DFT results

| Compound | Space group | Method | Remark | Net magnetic moment [μB/formula unit] |
|---|---|---|---|---|
| EuAg12Cd5Sn5SiTe12Se12 | C2 | r²SCAN+rVV10 | the magnetic order is undecided | 6.94 |
| Cd4ThBa | P6/mmm | DFT (r2SCAN) | - | 0.00 |